formula	symmetry	functional	result
ordered In0.8Al0.2P0.6As0.4	R3m	DFT-r2SCAN	unit cell volume (hexagonal axes) 770.7 Å³; number of atoms in the cell 30
Nb5Ta2	R-3m	DFT-r2SCAN	unit cell volume (hexagonal axes, Z = 3) 378.4 Å³
AgCLa2Ni	P4/mmm	DFT-r2SCAN	unit cell volume (Z = 1) 106.9 Å³
Sr3NiInO6	C2/c	r2SCAN+U	unit cell volume 596.6 Å³; number of formula units Z 4
Sc2Ti2ON3	R-3m	DFT-r2SCAN	unit cell volume (hexagonal axes, Z = 3) 247.2 Å³
Fe4CoPtNi4	Pm	EAM (force field)	unit cell volume 113.9 Å³; number of formula units Z 1; volume per atom 11.39 Å³
Ga3NSb2	Cc	PET-OMat-S (machine-learned potential)	unit cell volume 531.4 Å³; number of formula units Z 4; volume per atom 22.14 Å³
CrO8Sn2Ti	Immm	DFT-PBEsol	unit cell volume (Z = 2) 264.3 Å³
Cr5V4	I4/mmm	DFT-r2SCAN	unit cell volume (18 atoms) 229.0 Å³
NbPt2SSe5	P3m1	rev-vdW-DF2	unit cell volume (9 atoms) 191.0 Å³; volume per atom 21.22 Å³
orthorhombic GeNi	Pnma	DFT-PBEsol	unit cell volume (Z = 4) 104.9 Å³
BaLaO6RbW	R3	DFT-r2SCAN	unit cell volume (hexagonal axes, 30 atoms) 478.2 Å³